Calculated properties

Compound; Symmetry; Method; n(0); ion-clamped dielectric constant; Refractive index at a wavelength of 589 nm; Optical birefringence (λ → ∞); Double refraction for 589 nm light; E_onset (direct absorption, α = 1/μm) [eV]
InAlAs₂; R3m; r2SCAN+rVV10 shifted to the HSE06 gap; 3.07; 9.45; 3.49; 0.034; 0.110; 1.49
Li₂Mg₃Si₂; R3m; r2SCAN shifted to the HSE06 gap; 3.73; 13.9; 4.74; 0.059; 0.073; 1.38